Computed values

| formula | space group | method | result |
|---|---|---|---|
| Cs3NaNp2O9 | P-3m1 | r²SCAN | formation energy per atom -2.43 eV/atom |
| C2GaSSc4 | P-6m2 | r²SCAN | 400–700 nm absorption cross section per volume of a sphere in water in the small-particle limit 18 μm²/μm³; 700–1350 nm absorption cross section per volume of a sphere in water in the small-particle limit 5.5 μm²/μm³ |